- monoclinic In₂Al₂Ga₂Te₅Se in #8: DFT-LDA (remark: doubtful: it includes the strain energy of another functional's geometry) mixing energy relative to In₂Ga₄Te₅Se and In₂Al₄Te₅Se in the Cm structure 1.060 meV/atom